DFT results

Calculations on p-type carriers in rhombohedral CdInAsS [R3m, #160] with r²SCAN + SOC (remark: The undoped crystal's own electrons and holes change the coefficient by 10 μV/K or more up to 10¹⁸ per cm³ at 600 K and up to 10¹⁹ at 900 K, and the second set's often at heavier doping and lower temperature too. Those values, of which some even have their sign reversed, hang on the gap, and on giving electrons and holes the same relaxation time. r2SCAN usually makes a gap too narrow. HSE06 gives these bands a gap of 0.80 eV) yield a peak thermoelectric power factor per relaxation time at 300 K for a thermopower magnitude of 100 μV/K or more of 3.9 ×10¹⁰ W/(m K² s) and a peak thermoelectric power factor per relaxation time at 600 K for a thermopower magnitude of 100 μV/K or more of 17 ×10¹⁰ W/(m K² s).